{"formula": "Na3Ni11Co3O28", "sg": "P1", "xc": "r2SCAN+rVV10", "density [g/cm³]": 4.31, "energy above competing phases [meV/atom]": -7, "cohesive energy [eV/atom]": 4.55}
{"formula": "V3Ga2B4", "sg": "P-6m2", "xc": "PBE", "density [g/cm³]": 5.75, "cohesive energy [eV/atom]": 5.76, "states at Fermi level [per eV per atom]": 0.51}
{"formula": "Sr3Co2O5Cl2", "sg": "Immm", "xc": "PBE", "density [g/cm³]": 4.61, "energy above competing phases [meV/atom]": 56, "cohesive energy [eV/atom]": 4.76, "states at Fermi level [per eV per atom]": 0.55}
{"formula": "Sm4Fe3GeO12", "sg": "P-1", "xc": "HSE06", "density [g/cm³]": 7.40, "energy above competing phases [meV/atom]": 13}
{"formula": "kesterite-type Cu2MgSnS4", "xc": "r2SCAN", "density [g/cm³]": 4.01, "energy above competing phases [meV/atom]": 19, "cohesive energy [eV/atom]": 3.80}
{"formula": "YHfSe2F3", "sg": "Imm2", "xc": "r2SCAN", "density [g/cm³]": 4.23, "energy above competing phases [meV/atom]": 207, "cohesive energy [eV/atom]": 5.62}
{"formula": "K2PtBr4", "sg": "P4/mmm", "xc": "r2SCAN+rVV10", "density [g/cm³]": 4.33, "energy above competing phases [meV/atom]": 36, "cohesive energy [eV/atom]": 3.25}
{"formula": "TlGaAs2", "sg": "Pmn2_1", "xc": "r2SCAN+rVV10", "density [g/cm³]": 6.76, "energy above competing phases [meV/atom]": 69, "cohesive energy [eV/atom]": 3.03, "states at Fermi level [per eV per atom]": 0.00}
{"formula": "SrCaMgAs2", "sg": "Cmc2_1", "xc": "r2SCAN+rVV10", "density [g/cm³]": 3.82, "energy above competing phases [meV/atom]": -24, "cohesive energy [eV/atom]": 3.72}
{"formula": "low-temperature orthorhombic La2CuO4", "xc": "r2SCAN", "density [g/cm³]": 7.06, "energy above competing phases [meV/atom]": 25, "cohesive energy [eV/atom]": 6.15, "measured": "density 7.03 g/cm³ (single crystal, annealed in N2)"}
{"formula": "SrNi2P4", "sg": "Fddd", "xc": "r2SCAN", "density [g/cm³]": 4.68, "energy above competing phases [meV/atom]": -27, "cohesive energy [eV/atom]": 4.25, "states at Fermi level [per eV per atom]": 0.34}
{"formula": "Na4ZrTe4", "sg": "Pnma", "xc": "r2SCAN+rVV10", "density [g/cm³]": 3.93, "energy above competing phases [meV/atom]": 71, "cohesive energy [eV/atom]": 3.33}
{"formula": "InZrCl4F", "sg": "Pmmn", "xc": "r2SCAN+rVV10", "density [g/cm³]": 3.47, "energy above competing phases [meV/atom]": 28, "cohesive energy [eV/atom]": 4.29}
{"formula": "Ti4MoSi3", "sg": "I4/mcm", "xc": "r2SCAN", "density [g/cm³]": 5.09, "energy above competing phases [meV/atom]": -9, "cohesive energy [eV/atom]": 5.56, "states at Fermi level [per eV per atom]": 0.73}
{"formula": "ScTi2B6", "sg": "P6/mmm", "xc": "r2SCAN", "density [g/cm³]": 4.22, "energy above competing phases [meV/atom]": -2, "cohesive energy [eV/atom]": 6.66, "states at Fermi level [per eV per atom]": 0.18}
{"formula": "EuRu2As2", "sg": "I4/mmm", "xc": "r2SCAN", "density [g/cm³]": 8.90, "energy above competing phases [meV/atom]": -103, "cohesive energy [eV/atom]": 4.89, "states at Fermi level [per eV per atom]": 0.45}
{"formula": "MgRuAs", "sg": "P4/nmm", "xc": "r2SCAN", "density [g/cm³]": 6.53, "energy above competing phases [meV/atom]": 56, "cohesive energy [eV/atom]": 4.09, "states at Fermi level [per eV per atom]": 0.64}
{"formula": "NaRhPtZn3", "sg": "P6/mmm", "xc": "r2SCAN", "density [g/cm³]": 8.49, "cohesive energy [eV/atom]": 3.13, "states at Fermi level [per eV per atom]": 0.34}
{"formula": "Ba2CuBS4", "sg": "Fddd", "xc": "PBE", "density [g/cm³]": 4.24, "energy above competing phases [meV/atom]": 99, "cohesive energy [eV/atom]": 4.43}
{"formula": "RbMn3O6", "sg": "P2/m", "xc": "r2SCAN", "density [g/cm³]": 4.38, "energy above competing phases [meV/atom]": 74, "cohesive energy [eV/atom]": 4.75}
{"formula": "CaBeO2", "sg": "I-42d", "xc": "r2SCAN", "density [g/cm³]": 3.33, "cohesive energy [eV/atom]": 5.80}
{"formula": "CoRuP2", "sg": "Pmn21", "xc": "r2SCAN", "density [g/cm³]": 7.39, "energy above competing phases [meV/atom]": 476, "cohesive energy [eV/atom]": 4.56, "states at Fermi level [per eV per atom]": 0.66}
{"formula": "Cs2TiVBr6", "sg": "P-3m1", "xc": "r2SCAN+U+rVV10", "density [g/cm³]": 4.41, "energy above competing phases [meV/atom]": 10}
{"formula": "half-Heusler TiNiSn", "sg": "F-43m", "xc": "r2SCAN", "density [g/cm³]": 7.27, "cohesive energy [eV/atom]": 4.78, "measured": "density 7.14 g/cm³ (AgAsMg type, powder, X-ray density)"}